DFT results

compound & symmetry & system & theory & result \\
\hline
trigonal Hf$_3$TiBi$_2$P$_2$ & P3m1 & - & LAK & electronic density of states near the Fermi level (within about 0.2 eV) 0.271 states/eV per atom \\
CrIr3 & Pm-3m & +1.5% uniaxial strain along [111] & PBEsol & electronic density of states near the Fermi level (within about 0.2 eV) 0.715 states/eV per atom; average band velocity magnitude at E$_F$ 5.756 10⁵ m/s; spin polarization near the Fermi level 40.72 %; largest single-site spin moment (m$_{max}$) 1.634 μ_B; strain energy per atom 6.157 meV atom⁻¹; uniaxial stress (tension positive) 9.763 GPa \\
CrB-type tantalum monoboride & - & under uniaxial strain of +1.5% in the [001] direction, other dimensions fixed & r2SCAN & electronic density of states near the Fermi level (within about 0.2 eV) 0.198 states/eV per atom; average band velocity magnitude at E$_F$ 6.676 10⁵ m/s; strain energy per atom 4.410 meV atom⁻¹; uniaxial stress (tension positive) 8.397 GPa \\
cubic MgRuAgSi & F-43m & - & r2SCAN & electronic density of states near the Fermi level (within about 0.2 eV) 0.465 states/eV per atom; average band velocity magnitude at E$_F$ 6.337 10⁵ m/s; Drude plasma energy ħω_p averaged over directions 6.151 eV; (ρλ)_avg over directions 9.302 10⁻¹⁶ Ω m² \\